| formula | symmetry | system | functional | onset of the high-absorption region (α ≥ 10/μm) [eV] | spectral reflectance at 589 nm [%] | index of refraction at 589 nm | optical constant k at λ = 589 nm | index of refraction at 193 nm | optical constant k at λ = 193 nm |
|---|---|---|---|---|---|---|---|---|---|
| La7YO12 | Pm, no. 6 | at 6 GPa | HSE06 | 5.348 | 13.16 | 2.139 | 0.000 | 2.769 | 0.493 |